Formula, Symmetry, Case, Method, Remark, Result
CaCuAl2, Cmcm, -, r2SCAN, -, minimum Cu–Al interatomic distance 2.49 Å; minimum Ca–Cu interatomic distance 2.94 Å
NbNiRh2, P4/mmm, -, r2SCAN, -, unscreened free-carrier plasma energy ħω_p 4.44 eV; smallest eigenvalue of the unscreened plasma frequency tensor 4.04 eV; lowest plasmon energy 9.57 eV; fraction of incident sunlight absorbed by an opaque specimen 37 %; luminous transmittance T_lum for a 10 nm thin film 8 %; width of the photon-energy range with hyperbolic dispersion 0.00 eV
Ca2La4Sb3O2, I4/mmm, -, r2SCAN+rVV10, -, minimum Ca–O interatomic distance 2.34 Å; minimum La–O interatomic distance 2.49 Å; minimum Ca–Sb interatomic distance 3.17 Å; minimum La–Sb interatomic distance 3.26 Å
InAlO3, C2/m, -, r2SCAN, -, shear modulus μ 73 GPa; modulus of elasticity 190 GPa
NdGaO3 (001) on a Sr3V2O8 (01-12) substrate, -, -, r2SCAN+rVV10, -, work of separation 1.59 J/m²; minimum interfacial distance 1.72 Å; interfacial dipole energy 1.42 eV
MgInAlSe4, I-4, "silicon replacing aluminum, 1 out of 8", r2SCAN, -, "lattice constant a 5.984 Å; unit-cell parameter c 10.84 Å; ⟨dNN⟩ (dopant site, 4-fold coordination) 2.292 Å; ΔV/V (per-atom volumes) 0.832 %"
GaAlO3, Pna21, evaluated at temperature T = 300 K, r2SCAN, -, lattice thermal conductivity κL 2.9 W/(m K); lattice thermal conductivity without isotope scattering 2.9 W/(m K); κL at 100 nm grain size 2.5 W/(m K); lattice thermal diffusivity 0.96 mm²/s; volumetric specific heat at constant volume 3.00 MJ/(m³ K); heat-capacity-weighted anharmonic linewidth-to-frequency ratio in percent 2.8
W2V2Ge3Si5, P4mm, -, SevenNet-l3i5 (machine-learned potential), -, softest optical mode frequency at q = 0 (negative if unstable) 77.00 cm^-1
SrNiAl4, Pmma, -, PBEsol, -, "phonon-limited resistivity along the most conductive direction at 300 K 23.15 μΩ·cm; ratio of the largest to the smallest principal resistivity 1.45; resistivity due to phonon scattering at 77 K, calculated with Ziman's formula 3.44 μΩ·cm; temperature coefficient of the phonon-limited resistivity at 300 K 0.380 % per K; Drude scattering time τ at 300 K 17.4 fs; ħω_p (PBEsol) 3.23 eV"
C13H18BrNO2, P21, -, HSE06, -, calculated Eg 5.2 eV
MnPd (101) on a La2Pd2O5 (110) substrate, -, -, r2SCAN+rVV10, this method failed a lab check: work of separation, work of separation 1.70 J/m²
Sc2Hf3TaN6, C2/m, -, r2SCAN, -, average Bader volume of Sc 8.6 Å^3; average Bader volume of Hf 10.8 Å^3; average Bader volume of Ta 12.1 Å^3; average Bader volume of N 12.3 Å^3
ScRh4, I4/m, -, PET-MAD-S 1.6 (machine-learned potential), -, K0 187 GPa
KScSiSe2S2, P21, on the lattice of KYSiSe2S2, HSEsol, -, calculated Eg 2.9 eV
LiInMo2O8, C2/c, -, r2SCAN, -, highest phonon frequency ω_max 999 cm^-1; mean phonon frequency 388 cm^-1; Debye temperature ΘD based on the mean phonon frequency ⟨ω⟩ 745 K; max. phononic bandgap width 55 cm^-1; ZPVE 72.2 meV atom⁻¹; specific heat capacity at constant volume cV (T = 298 K) 0.501 J g⁻¹ K⁻¹
β-NaFeO2-type MgSiN2, -, -, HSE06, -, volume per atom 11 Å^3/atom
RbLaTiO4, P4/nmm, -, r2SCAN, -, average electron effective mass 0.91 m0
HgGa4As4Se, R3m, "oxygen replacing arsenic, Wyck. 3a, frac. coords. 0 0 0.05, most defect-favoring growth limit", r2SCAN+rVV10 with HSE06 band edges, -, defect formation energy at mid-gap 2.20 eV
CsYbCoS3, Cmcm, -, HSE06, -, calculated Eg 2.1 eV
V2CoIr9, P4/mmm, -, r2SCAN, -, 3d orbital population per V atom (occupied states) 3.8; centre of gravity of the occupied V 3d states with respect to the Fermi energy -2.69 eV; 3d orbital population per Co atom (occupied states) 7.6; centre of gravity of the occupied Co 3d states with respect to the Fermi energy -2.97 eV; 5d orbital population per Ir atom (occupied states) 7.9; centre of gravity of the occupied Ir 5d states with respect to the Fermi energy -3.71 eV
MgWO4, Pbcn, evaluated at temperature T = 300 K, r2SCAN, -, frequency ω at which the normalized cumulative κL of 100 nm grains reaches 50% 85 cm^-1; frequency ω at which the normalized cumulative κL of 100 nm grains reaches 90% 269 cm^-1
LiMg4GaO6, Cmmm, -, r2SCAN+rVV10, -, volume per atom 9 Å^3/atom
Ba2AuP, Fm-3m, "temperature: 600, bands: hse06, carriers: holes, doping: 19", "AMSET without the carriers' screening of phonons (r2SCAN's bands fitted to HSE06's, with spin-orbit coupling)", -, "μh (AMSET, 600 K) 41 cm² V⁻¹ s⁻¹; hole mobility μh at 600 K along the second-highest-mobility axis (AMSET) 41 cm² V⁻¹ s⁻¹; POP share of the total hole scattering rate at 600 K (pure crystal) 93 %; hole POP scattering rate at 600 K (undoped crystal) 106.7 per ps; hole drift mobility μ computed using AMSET at a carrier density of 10¹⁹ cm⁻³ and 600 K 38 cm² V⁻¹ s⁻¹; AMSET-predicted p-type electrical conductivity at a carrier density of 10¹⁹ cm⁻³ and T = 600 K 61 S/cm"
amorphous Ge13Se53S26Te8, -, -, r2SCAN+rVV10, a learned potential made the glass, harmonic specific heat at 500 K 0.348 J g⁻¹ K⁻¹; harmonic specific heat at 600 K 0.350 J g⁻¹ K⁻¹
Co9Si4B2, I-42m, -, r2SCAN, -, distance between nearest boron atoms 2.08 Å; minimum Co–B interatomic distance 2.12 Å; minimum Co–Si interatomic distance 2.22 Å
P213 FeSi(110) on F-43m AlP(110), -, -, r2SCAN+rVV10 with HSE06 band edges, -, barrier height for holes going from FeSi to AlP 1.19 eV; barrier height for electrons going from AlP to FeSi 0.38 eV
InMoSbO6, P42nm, -, r2SCAN, -, 5s orbital population per Sb atom (occupied states) 0.8; occupied Sb 5s band center relative to the valence band maximum -10.16 eV; 5p orbital population per Sb atom (occupied states) 1.1; occupied Sb 5p band center relative to the valence band maximum -6.90 eV; 2p orbital population per O atom (occupied states) 5.0; occupied O 2p band center relative to the valence band maximum -4.78 eV
ScInO3, Pnma, electrons, r2SCAN+SOC, -, Seebeck coefficient at 900 K and a carrier concentration of 1e+18 cm⁻³ -533 μV K⁻¹; Seebeck coefficient at 900 K and a carrier concentration of 1e+19 cm⁻³ -336 μV K⁻¹; Seebeck coefficient at 900 K and a carrier concentration of 1e+20 cm⁻³ -155 μV K⁻¹
BaAg2HfSe4, I222, -, AM05, -, calculated Eg 0.8 eV
CsKH2S2, Pm, (100) plane strained biaxially by -1%, G0W0+BSE, -, binding energy of the lowest Q = 0 exciton 0.783 eV; lowest dipole-allowed exciton energy 4.997 eV; n(589 nm) with excitonic effects 1.746
HfCoAl3, Pnma, -, r2SCAN, -, plasma energy ħω_p 3.16 eV; root-mean-square Fermi velocity 3.28 ×10⁵ m/s; resistivity–mean free path product (ρλ) 16.9 ×10⁻¹⁶ Ω m²; minimum unscreened plasma frequency 2.17 eV; max. plasma freq. 4.46 eV; resistivity scaling figure of merit ρλ for the best axis 8.72 ×10⁻¹⁶ Ω m²
C12H44Cl6N6O4, P-1, -, r2SCAN+rVV10, -, effective mass of holes at 16° to the b-axis 4.6 m0; hole effective mass at 19° from the a axis 7.9 m0; mh* (6° from c*) 19 m0